First-principles data

crystal	symmetry	system	theory	remark	result
monoclinic CaBiO3	#14	p-type transport	HSE06 + SOC	-	Seebeck coefficient S at T = 600 K and doping concentration 1e+18 cm⁻³ 688 μV K⁻¹; Seebeck coefficient S at T = 600 K and doping concentration 1e+19 cm⁻³ 490 μV K⁻¹; Seebeck coefficient S at T = 600 K and doping concentration 1e+20 cm⁻³ 292 μV K⁻¹; Seebeck coefficient S at T = 600 K and doping concentration 1e+21 cm⁻³ 106 μV K⁻¹
α-Ge	-	phosphorus on a lattice site (P_Ge)	HSE	shallow levels aren't counted	only stable defect charge 1 e